Simulation summary

Calculations on Ti₃GeC₂ (space group P6₃/mmc) with r2SCAN meta-GGA yield a unit cell volume of 147.1 Å³ and a number of atoms in the cell of 12.

Calculations on C₄H₄GaI₃N₂ (space group P1̄) with PET-MAD-S 1.6+D3(BJ) (machine-learned potential) yield a unit cell volume of 542.1 Å³, a number of atoms in the cell of 28 and a volume per atom of 19.36 Å³.

Calculations on TiMoS₂Se₂ (space group P3m1) with GFN1-xTB (tight binding) (remark: doubtful: it relaxed to a cell whose proportions differ from the given one's by over 8%) yield a unit cell volume of 111.3 Å³ and a number of formula units Z of 1.

With r2SCAN meta-GGA, we obtain for Sn2Si3Ge3 (space group Cm) a unit cell volume of 391.4 Å³, a number of atoms in the cell of 16 and a volume per atom of 24.46 Å³.